Computed values

r²SCAN predicts that InGa3BNP4 (Cm) (remark: doubtful: it includes the strain energy of another functional's geometry) has a ΔE_mix vs. Cm Ga₄BNP₄ and Cm In₄BNP₄ of 16.15 meV per atom.